Simulation summary

Fe2Ga2S5 (iron gallium sulfide) (P63/mmc) by r2SCAN+rVV10 → unit cell volume 338.9 Å³, number of atoms in the cell 18
Ti2V2Cu3 (P3m1) by hybrid DFT (HSE06) → unit cell volume (7 atoms) 94.59 Å³
intermetallic MnPtBi (F-43m) by DFT (r2SCAN) → unit cell volume 260.3 Å³, number of formula units Z 4
Mg3CdF8 (magnesium cadmium fluoride) (Cmmm) by PET-OMat-S (machine-learned potential) → volume of the conventional unit cell 300.1 Å³, number of formula units Z 2